First-principles data

Ti2InN (space group No. 166) by rev-vdW-DF2 => density of electronic states g(E) within roughly 0.2 eV on either side of the Fermi level 0.676 states/eV per atom, mean carrier speed at the Fermi energy 2.556 10⁵ m/s
CdPbAs2 (space group No. 115) by PBEsol => density of electronic states g(E) within roughly 0.2 eV on either side of the Fermi level 0.158 states/eV per atom, mean carrier speed at the Fermi energy 4.306 10⁵ m/s, G_Hill 17.59 GPa, isotropic Young's modulus in the Voigt–Reuss–Hill (VRH) scheme 47.20 GPa, c11 76.00 GPa, c12 31.58 GPa
PdAl2 (space group No. 225) by PBEsol => density of electronic states g(E) within roughly 0.2 eV on either side of the Fermi level 0.386 states/eV per atom, mean carrier speed at the Fermi energy 10.58 10⁵ m/s, G_Hill 36.57 GPa, isotropic Young's modulus in the Voigt–Reuss–Hill (VRH) scheme 99.53 GPa, c11 161.2 GPa, c12 98.28 GPa
CaScMg4Cu4 (space group No. 2) by LDA => density of electronic states g(E) within roughly 0.2 eV on either side of the Fermi level 0.557 states/eV per atom
RuRhCo2Al4 (space group I4/mmm), -0.75% biaxial strain in the (001) plane by LDA => density of electronic states g(E) within roughly 0.2 eV on either side of the Fermi level 0.280 states/eV per atom
ordered Hf0.5Ti0.5Ni (space group No. 11), (100) surface plane, d_slab = 9.5 Å by HSE06 => density of electronic states g(E) within roughly 0.2 eV on either side of the Fermi level 0.423 states/eV per atom
CaScAg2Ge2 (space group No. 164) by PBEsol => density of electronic states g(E) within roughly 0.2 eV on either side of the Fermi level 0.390 states/eV per atom
Mo2RhPt (space group No. 65) by rev-vdW-DF2 => density of electronic states g(E) within roughly 0.2 eV on either side of the Fermi level 0.762 states/eV per atom, mean carrier speed at the Fermi energy 4.529 10⁵ m/s
CoIr3 (space group I4/mmm) by LDA => density of electronic states g(E) within roughly 0.2 eV on either side of the Fermi level 1.209 states/eV per atom, mean carrier speed at the Fermi energy 4.159 10⁵ m/s, largest atomic spin magnetic moment 0.000 Bohr magnetons
L12 Pt3Ag (space group Pm-3m), (311) surface, 5.9 Å film by r²SCAN => density of electronic states g(E) within roughly 0.2 eV on either side of the Fermi level 1.058 states/eV per atom
ZrMoCo4 (space group No. 216) by MS-PBEl => density of electronic states g(E) within roughly 0.2 eV on either side of the Fermi level 1.609 states/eV per atom
PtAg3 (space group No. 166), (11-20) surface plane, d_slab = 5.6 Å by r2SCAN+SOC => density of electronic states g(E) within roughly 0.2 eV on either side of the Fermi level 0.469 states/eV per atom
Cu2As (space group No. 225), lattice parameters set to Rh2As values by PBEsol => density of electronic states g(E) within roughly 0.2 eV on either side of the Fermi level 0.390 states/eV per atom, mean carrier speed at the Fermi energy 8.026 10⁵ m/s, isotropically averaged Drude plasma energy 6.714 eV, orientation-averaged ρλ product 9.077 10⁻¹⁶ Ω m²
Zr2Ti2GeSi (space group P4mm) by AM05 => density of electronic states g(E) within roughly 0.2 eV on either side of the Fermi level 0.855 states/eV per atom
Co2C (space group No. 58), -2.25% [100] uniaxial strain by r²SCAN (remark: doubtful: the average over energy may be far from the value at the Fermi level itself, and can even change the other way) => density of electronic states g(E) within roughly 0.2 eV on either side of the Fermi level 0.844 states/eV per atom
Sc2Ir3PdSi4 (space group No. 115), lattice parameters set to La2Ir3PdSi4 values by LDA+U+SOC => density of electronic states g(E) within roughly 0.2 eV on either side of the Fermi level 0.576 states/eV per atom